Calculated properties

Ti2W (P-3m1)
functional: rev-vdW-DF2
unit-cell volume (Z = 1): 48.47 Å³

ZrCu4Si2 (P4_2/mnm)
functional: DFT-r2SCAN
unit-cell volume: 187.6 Å³
number of atoms in the cell: 14